Formula  Symmetry  Case  Method  Remark  Result  measured
Nb2Ni3Ru3  Pmmm  -  DFT (r2SCAN)  -  plasma frequency 4.53 eV; rms Fermi velocity 3.95 ×10⁵ m/s; resistivity times mean free path 10.7 ×10⁻¹⁶ Ω m²; lowest plasma frequency 3.45 eV; highest plasma frequency 5.13 eV; resistivity times mean free path along best axis 7.88 ×10⁻¹⁶ Ω m²  -
O-terminated diamond (111) covered by ErSb  -  -  r2SCAN with HSE06 band edges  this method failed its lab check; 4f levels left out  electron barrier 4.25 eV; hole barrier 1.04 eV  -
cubic Pb₂NbIrO₆  Fm3̄m  -  DFT (r2SCAN)  -  Poisson's ratio (Hill average) 0.402; longitudinal speed of sound in a polycrystal 5.007 km/s; transverse speed of sound in a polycrystal 2.027 km/s; elastic Debye temperature 291.0 K  -
Hf2Fe  Fd-3m  -  DFT (r2SCAN)  metallic, and in good metals electrons carry most of the heat  bulk over shear modulus 2.26; longitudinal sound speed 3.94 km/s; transverse sound speed 2.08 km/s; mean sound speed 2.33 km/s; Debye temperature 263 K; minimum lattice thermal conductivity 0.65 W/(m K)  -
ErOF  R-3m  -  DFT (r2SCAN)  -  static dielectric constant 12.2  -
Pm-3m YMg(111) on P63/mmc Ru(0001)  -  -  r2SCAN+rVV10  -  work of separation 3.26 J/m²; shortest distance across 2.69 Å; contact potential -2.34 eV  -
orthorhombic SrCaCdAsSb  Cmc2₁  [100] axis strained uniaxially by +2%  r2SCAN+D4  -  computed band gap 0.98 eV  -
monoclinic BaCoN₃  C2/m  -  DFT (r2SCAN)  -  nearest neighbours (N–N) 1.16 Å; nearest neighbours (Co–N) 1.69 Å; nearest neighbours (Ba–N) 2.75 Å  -
rhombohedral Sr₃CaPtO₆  R3̄c  600 K  DFT (r2SCAN)  -  frequency below which heat is carried (50%) 73 cm-1; frequency below which heat is carried (90%) 164 cm-1  -
tetragonal Cs₂AsBr₅  I4mm  -  r2SCAN+rVV10  -  electron density of states mass 2.1 m_e; effective density of conduction states at 300 K 7.5e+19 per cm³; distance to the next conduction band 0.73 eV; hole mass 2.1 m_e; hole density of states mass 5.0 m_e; effective density of valence states at 300 K 2.8e+20 per cm³  -
tetragonal Cu₂InGaS₄  I4̄2m  -  DFT (r2SCAN)  -  bulk modulus 80 GPa  -
tetragonal Li₂MgHgF₆  P4/mmm  -  HSE06@PBE  -  computed band gap 1.76 eV  -
orthorhombic Mo₃RuIrPt  Amm2  [001] axis strained uniaxially by +1.2%  DFT (r2SCAN)  -  longest distance from Pt to its first shell of neighbours 2.872 Å; mean transverse strain -0.352 %  -
K2LiInBi2  Ibam  -  r2SCAN+rVV10  without LO-TO splitting  highest zone-center phonon 286 cm-1  -
VO2  C2/c  -  r2SCAN+U  -  shear modulus 69 GPa; Young's modulus 172 GPa  -
helvine (Be₃Mn₄Si₃O₁₂S)  -  -  DFT (r2SCAN)  -  bulk modulus 122 GPa  bulk modulus = 111 GPa (helvite, single crystal, single-crystal compression)